DFT results

We ran r2SCAN on FePdPtAu intermetallic (P4mm, tetragonal) and found that its B$_0$ is 184 GPa. We ran r2SCAN on Ta$_2$VFe$_2$Co intermetallic (C2/m, monoclinic) (remark: doubtful) and found that its ρ is 11.85 g cm⁻³, its mean nearest-neighbour (NN) spacing is 2.554 Å, its lattice parameter a is 8.359 Å, its unit-cell parameter b is 4.883 Å, its unit-cell edge length c is 4.879 Å and its angle between the a and c axes of the conventional cell is 124.8 degrees. When strontium iron technetium oxide (Sr$_2$FeTcO$_6$) (I4/m, tetragonal) is calculated with HSE06, the calculated spin-resolved band gap (one channel) is 2.76 eV. When the CrF8In2Ti (-111) surface (P-1, #2) (outermost layer F, subsurface F and F, from the bulk band edges) is calculated with r2SCAN+U+rVV10, the surface ionization energy is 5.38 eV. When Sc$_6$MnZn$_5$ intermetallic (Immm, orthorhombic) is calculated with r2SCAN, the per-atom electron population of the occupied Sc(3d) states is 2.1, the centroid of the occupied Sc 3d PDOS (E$_F$ = 0) is -1.52 eV, the per-atom electron population of the occupied Mn(3d) states is 5.5, the centroid of the occupied Mn 3d PDOS (E$_F$ = 0) is -3.46 eV, the per-atom electron population of the occupied Zn(3d) states is 9.9 and the centroid of the occupied Zn 3d PDOS (E$_F$ = 0) is -7.21 eV. When calcium palladium telluride (CaPdTe) (P6$_3$/mmc, hexagonal) is calculated with HSE06 + spin-orbit coupling, the a-axis Seebeck coefficient α$_a$ (undoped, T = 300 K) is -35 μV K⁻¹, the a-axis Seebeck coefficient α$_a$ (undoped, T = 600 K) is 5 μV K⁻¹, the a-axis Seebeck coefficient α$_a$ (undoped, T = 900 K) is 72 μV K⁻¹, the Seebeck coefficient S$_c$ of the undoped material at 300 K is -4 μV K⁻¹, the Seebeck coefficient S$_c$ of the undoped material at 600 K is -42 μV K⁻¹ and the Seebeck coefficient S$_c$ of the undoped material at 900 K is -98 μV K⁻¹. We ran PBEsol on ordered CsMg$_{0.5}$Cd$_{0.5}$Sb$_{0.75}$P$_{0.25}$ (Fmm2, orthorhombic) (under 1.5 GPa pressure) (remark: doubtful: the gap is so narrow that the bands may be inverted) and found that its electron effective mass is 0.21 m_e. We ran rVV10 on ordered PbBrI$_{0.75}$Cl$_{0.25}$ (Cm, monoclinic) (remark: doubtful: the cell and its end members may not have kept one structure) and found that its mixing enthalpy with respect to P21/m PbBrI and P21/m PbBrCl is 14.72 meV per atom. We ran HSE06 on Zn(OH)$_2$ (P2$_1$2$_1$2$_1$, orthorhombic) and found that its calculated E$_g$^dir is 4.91 eV. We ran PBEsol on a neutral vacant Al site (11-fold site) in FeCo$_2$Al$_8$ intermetallic (Immm, orthorhombic) (calculated in a cell of 33 atoms) (remark: not the ground state) and found that its density of states within about 0.4 eV of the Fermi energy is 0.380 states/eV per atom, its spin polarisation in the vicinity of the Fermi level is 0.19 %, its total spin magnetic moment of the cell is 1.924 μB and its maximum site-projected spin moment is 0.606 μB. We ran r2SCAN on CdIr2Se4 (Fd-3m) and found that its energy above the convex hull is 11 meV per atom, its cohesion energy is 4.11 eV per atom, its ρ is 8.75 g cm⁻³ and its E$_{form}$ (SOC) is -0.474 eV per atom. We ran r2SCAN on cubic Laves phase Au$_2$Pb and found that its closest Au–Au contact distance is 2.84 Å and its nearest-neighbour bond length d(Au–Pb) is 3.33 Å.